compound	space group	theory	remark	result
AlIn<sub>3</sub>SbAs<sub>3</sub>	R3m, #160	PBE+D3	-	unit cell volume (hexagonal axes) 700.5 Å³; number of formula units Z 3
nickel aluminum phosphide Ni<sub>2</sub>AlP<sub>2</sub>	I4/mmm, #139	DFT-r2SCAN	-	unit cell volume 130.2 Å³; number of atoms in the cell 10
TaV<sub>2</sub>S<sub>5</sub>Se	P3m1, #156	BEEF-vdW	doubtful: it relaxed to a cell whose proportions differ from the given one's by over 8%	volume of the conventional unit cell 182.3 Å³; number of formula units Z 1
magnesium indium nitride Mg<sub>6</sub>In<sub>2</sub>N	Fm-3m, #225	WC	-	unit cell volume (36 atoms) 688.3 Å³
ZrGe<sub>5</sub>Ta<sub>2</sub>C<sub>2</sub>	I4/mmm, #139	DFT-HSE06	-	unit cell volume (Z = 2) 314.4 Å³
LiRh2Ir	Imm2	DFT-PBE	-	cell volume V 109.3 Å³; number of formula units Z 2
Mn3Sn	P63/mmc	r2SCANh	-	unit-cell volume (8 atoms) 142.0 Å³
HoHSe	P-6m2, #187	DFT-r2SCAN	-	conventional cell volume (Z = 1) 48.87 Å³; volume per atom 16.29 Å³
tungsten cobalt nickel silicide W<sub>2</sub>CoNiSi<sub>2</sub>	R-3m, #166	DFT-PBEsol	-	unit cell volume (hexagonal axes, Z = 3) 259.3 Å³
titanium niobium molybdenum oxide TiNbMo<sub>2</sub>O<sub>6</sub>	R3, #146	DFT-r2SCAN	-	unit-cell volume (hexagonal axes, Z = 3) 333.2 Å³; volume per atom 11.11 Å³
La2AlGa	Pm	DFT (LDA)	-	unit-cell volume 106.5 Å³; number of formula units Z 1
FeOCl	Pmn21	r2SCAN+U	-	unit cell volume 116.0 Å³; number of formula units Z 2
SbNbP2Cl2	No. 187	PBE+D3(BJ)	-	unit-cell volume 142.1 Å³; number of formula units Z 1
gallium aluminum oxide GaAl<sub>3</sub>O<sub>6</sub>	Cm, #8	DFT-PBE	-	unit-cell volume 200.6 Å³; number of atoms in the cell 20; volume per atom 10.03 Å³
Fe2CoPt	Cmcm	DFT-PBEsol	-	unit-cell volume 195.1 Å³; number of formula units Z 4
6H-perovskite NaBa<sub>3</sub>Ir<sub>2</sub>O<sub>9</sub>	-	DFT-r2SCAN	-	cell volume V (30 atoms) 433.8 Å³
indium gallium antimonide InGa<sub>2</sub>Sb<sub>3</sub>	Imm2, #44	DFT-PBEsol	-	volume of the unit cell 365.9 Å³; number of formula units Z 2; volume per atom 30.50 Å³
Ba<sub>3</sub>Sr<sub>3</sub>BiSb<sub>2</sub>Cl<sub>3</sub>	Cm, #8	DFT-r2SCAN	-	unit cell volume 910.4 Å³; number of atoms in the cell 24
TiMo<sub>6</sub> intermetallic	C2/m, #12	DFT-r2SCAN	-	unit cell volume 219.0 Å³; number of atoms in the cell 14; volume per atom 15.64 Å³
Zr3TiCo4Ge4	Cm	DFT-PBEsol	-	volume of the conventional unit cell 358.1 Å³; number of formula units Z 2
Au<sub>2</sub>CoSn intermetallic	F-43m, #216	DFT-PBEsol	-	unit cell volume (16 atoms) 264.0 Å³
HfSe<sub>2</sub> (hafnium diselenide)	Pbca, #61	DFT-r2SCAN	-	cell volume V 545.2 Å³; number of formula units Z 8
W<sub>3</sub>AsTe<sub>5</sub>	R-3m, #166	r2SCAN+rVV10	-	unit cell volume (hexagonal axes) 1327 Å³; number of atoms in the cell 54
scandium indium aluminum nitride Sc<sub>2</sub>InAl<sub>3</sub>N<sub>6</sub>	P31m, #157	optB88-vdW	-	unit-cell volume (12 atoms) 154.5 Å³
L21 TiFe<sub>2</sub>Si	-	DFT-PBEsol	-	cell volume 178.0 Å³; number of formula units Z 4; volume per atom 11.13 Å³
BaSi	Cmcm	DFT-PBEsol	-	conventional cell volume 243.7 Å³; number of formula units Z 4
LiCuHPS<sub>4</sub>	P1, #1	DFT-PBEsol	-	conventional cell volume (Z = 1) 137.8 Å³; volume per atom 17.22 Å³
scandium silver silicide Sc<sub>2</sub>AgSi<sub>2</sub>	P4/mbm, #127	r2SCAN+rVV10	-	unit cell volume 176.4 Å³; number of formula units Z 2
Nb<sub>2</sub>IrAl<sub>3</sub> intermetallic	P6<sub>3</sub>/mmc, #194	DFT-PBEsol	-	unit-cell volume (Z = 2) 183.1 Å³; volume per atom 15.26 Å³
LiGaSTe	Aem2, #39	DFT-PBEsol	-	cell volume V 786.3 Å³; number of atoms in the cell 32
copper magnesium gallium sulfide CuMg<sub>2</sub>GaS<sub>4</sub>	I-42m, #121	SevenNet-0 (machine-learned potential)	-	unit cell volume 336.6 Å³; number of atoms in the cell 16; volume per atom 21.04 Å³
Ru<sub>2</sub>RhNiAl<sub>4</sub> intermetallic	P4mm, #99	DFT (LDA)	-	unit-cell volume 100.7 Å³; number of formula units Z 1